First-principles data

formula & symmetry & functional & result \\
\hline
arsenopyrite-type FeSSb & - & r2SCAN & volume of the unit cell (Z = 4) 197.4 Å³ \\
trigonal AlGeSbSe & #156 & PBEsol+D3(BJ) & unit-cell volume 102.0 Å³; number of formula units Z 1; volume per atom 25.49 Å³ \\